Formula  Space group  Theory  Result
rhombohedral SrAu4Ga2Al  R-3m, No. 166  r2SCAN  E_hull 86 meV atom⁻¹; cohesive energy per atom 3.54 eV/atom; DOS at the Fermi level 0.28 per eV per atom; bare Sommerfeld coefficient 5.28 mJ/(mol K²); density 10.72 g/cm³; formation enthalpy with spin-orbit coupling -0.460 eV/atom
hexagonal Sc2HfGa6  P6/mmm, No. 191  r2SCAN  E_hull 47 meV atom⁻¹; cohesive energy per atom 4.03 eV/atom; DOS at the Fermi level 0.29 per eV per atom; bare Sommerfeld coefficient 6.12 mJ/(mol K²); density 7.35 g/cm³; formation enthalpy with spin-orbit coupling -0.536 eV/atom
tetragonal BaCd2Ge2  I4/mmm, No. 139  r2SCAN  E_hull 0.0 meV atom⁻¹; cohesive energy per atom 2.81 eV/atom; DOS at the Fermi level 0.17 per eV per atom; bare Sommerfeld coefficient 2.05 mJ/(mol K²); density 6.71 g/cm³
orthorhombic MnFeB2  Pmc2_1, No. 26  r2SCAN  E_hull 18 meV atom⁻¹; cohesive energy per atom 5.44 eV/atom; DOS at the Fermi level 0.47 per eV per atom; bare Sommerfeld coefficient 4.40 mJ/(mol K²); density 6.61 g/cm³
ScNiPdZn  F-43m  r2SCAN  E_hull 61 meV atom⁻¹; cohesive energy per atom 4.13 eV/atom; DOS at the Fermi level 0.63 per eV per atom; bare Sommerfeld coefficient 5.92 mJ/(mol K²); density 7.81 g/cm³
ZrFeSn  P-62m  r2SCAN  E_hull 142 meV atom⁻¹; cohesive energy per atom 4.79 eV/atom; DOS at the Fermi level 0.44 per eV per atom; bare Sommerfeld coefficient 3.15 mJ/(mol K²); density 8.08 g/cm³; formation enthalpy with spin-orbit coupling -0.256 eV/atom
rhombohedral LaNiPtZn  R3m, No. 160  r2SCAN  E_hull 75 meV atom⁻¹; cohesive energy per atom 4.62 eV/atom; DOS at the Fermi level 0.46 per eV per atom; bare Sommerfeld coefficient 4.40 mJ/(mol K²); density 9.73 g/cm³; formation enthalpy with spin-orbit coupling -0.674 eV/atom
monoclinic Sc4IrBi  P2_1/m, No. 11  r2SCAN  E_hull 83 meV atom⁻¹; cohesive energy per atom 4.94 eV/atom; DOS at the Fermi level 0.76 per eV per atom; bare Sommerfeld coefficient 10.74 mJ/(mol K²); density 7.24 g/cm³; formation enthalpy with spin-orbit coupling -0.670 eV/atom
tetragonal Ni6GaGe  P4/mmm, No. 123  r2SCAN  E_hull 0.0 meV atom⁻¹; cohesive energy per atom 4.59 eV/atom; DOS at the Fermi level 0.63 per eV per atom; bare Sommerfeld coefficient 11.76 mJ/(mol K²); density 9.28 g/cm³
orthorhombic TiNi2Au  Pmmn, No. 59  r2SCAN  E_hull 79 meV atom⁻¹; cohesive energy per atom 4.71 eV/atom; DOS at the Fermi level 0.56 per eV per atom; bare Sommerfeld coefficient 5.24 mJ/(mol K²); density 11.38 g/cm³; formation enthalpy with spin-orbit coupling -0.380 eV/atom
trigonal HfZrC  P3m1, No. 156  r2SCAN  E_hull 59 meV atom⁻¹; cohesive energy per atom 7.26 eV/atom; DOS at the Fermi level 0.53 per eV per atom; bare Sommerfeld coefficient 3.72 mJ/(mol K²); density 9.20 g/cm³; formation enthalpy with spin-orbit coupling -0.707 eV/atom
hexagonal Sc2InSe  P6_3/mmc, No. 194  r2SCAN  E_hull 62 meV atom⁻¹; cohesive energy per atom 4.38 eV/atom; DOS at the Fermi level 0.61 per eV per atom; bare Sommerfeld coefficient 5.76 mJ/(mol K²); density 5.23 g/cm³